DFT results

BaLaInSe4 [P21] by r2SCAN+rVV10, an upper bound => ferroelectric double-well depth 16.4 meV per atom, barrier height ΔE for switching the polarization from +P to −P 16.4 meV per atom